DFT results

With r2SCAN+U, we obtain for the barium yttrium manganese fluoride Ba2YMn2F11 (P3_2) a distance to the next valence band of its spin of 0.00 eV and a distance to the valence top of the other spin of 0.30 eV.
Calculations on the magnesium manganese titanium oxide MgMn3TiO8 (C2/m) with r2SCAN+U yield a distance to the next valence band of its spin of 0.31 eV.
Calculations on lanthanum chromite (Imma) with r2SCAN+U yield a distance to the next valence band of its spin of 0.00 eV.
Calculations on PmMo3(BO3)4 (R32) with r2SCAN+U yield a distance to the next valence band of its spin of 0.00 eV.
Calculations on the silver chromium titanium sulfide AgCrTiS4 (Cm) with r2SCAN yield a distance to the next valence band of its spin of 0.04 eV.
Calculations on the manganese aluminum tungsten oxide MnAlW2O8 (Pc) with r2SCAN+U yield a distance to the next valence band of its spin of 0.00 eV.
Calculations on the magnesium manganese nitride Mg3MnN3 (Cmcm) with r2SCAN yield a distance to the next valence band of its spin of 0.11 eV.
With r2SCAN, we obtain for Gd3SbO7 (Cmcm) a distance to the next valence band of its spin of 0.06 eV.
Calculations on ScHfWO6 (P42nm) with r2SCAN+U yield a distance to the next valence band of its spin of 0.00 eV.
Calculations on the gadolinium hafnium oxide Gd2HfO5 (Cmcm) with r2SCAN yield a distance to the next valence band of its spin of 0.21 eV.
Calculations on the erbium iridium iodide Er6IrI10 (P-1) with r2SCAN+rVV10 yield a distance to the next valence band of its spin of 0.11 eV.
With r2SCAN, we obtain for Gd3IO8 (Cmcm) a distance to the next valence band of its spin of 0.00 eV.